PdC10N2H10Cl2 (P-1) by r2SCAN+rVV10 → quadrupole coupling size (Cl) 36.3 MHz, highest NQR line (Cl) 18.2 MHz
Ni6Si2P (P-62m, no. 189) by r²SCAN → width of hyperbolic range 0.00 eV, mean interband ε2 from 800 to 2500 nm 23
Y5InN6 (P2/m, no. 10) by r²SCAN → lowest optical phonon at the zone centre (negative if imaginary) 90.36 cm⁻¹
La2Sc3LuO9 (P3m1, no. 156) by HSE06 → energy of formation -3.51 eV/atom
ErCoGa (Pnma, no. 62) by r2SCAN+rVV10 → shear modulus 49 GPa, Young's modulus 124 GPa
RbDyS2 (R-3m, no. 166) by GW (G0W0 from r2SCAN) (remark: 4f levels left out) → theoretical least direct gap 4.73 eV, quasiparticle weight at valence top 0.78, quasiparticle weight at conduction bottom 0.81
ScHf2Ni4Si4 (Immm, no. 71) by r²SCAN → shear modulus 113 GPa, Young's modulus 279 GPa, Poisson ratio 0.23, density 8.09 g/cm³, hydrostatic bulk modulus 173 GPa, universal anisotropy index 0.05
Zr3SSe5 (P3m1, no. 156), +1% biaxial strain in the (0001) plane by PET-OMat-S+D3(BJ) (machine-learned potential) → lowest optical phonon at the zone centre (negative if imaginary) 26.98 cm⁻¹
CaPdIn2 (Cmcm, no. 63) by MACE-MPA-0 (machine-learned potential) → energy of formation -0.63 eV/atom
C20H24CdCl2N4O10 (P-1, no. 2) by r2SCAN+rVV10 → field gradient Vzz (Cd) -16.8 ×10²¹ V/m², field gradient's asymmetry (Cd) 0.91, field gradient Vzz (Cl) 1.03 ×10²¹ V/m², field gradient's asymmetry (Cl) 0.44, quadrupole coupling size (Cl) 2.04 MHz, highest NQR line (Cl) 1.05 MHz
hexagonal SrCuAs(0001) covered by rhombohedral Bi2Se3(0001) by r2SCAN+rVV10 → shortest distance across 3.14 Å
Ti3GeO8 (Cmmm), neutral O vacancy (site 3 of 3), 24-atom cell by HISS → theoretical widest gap near the Fermi level 2.978 eV, theoretical gap between filled and empty levels 2.978 eV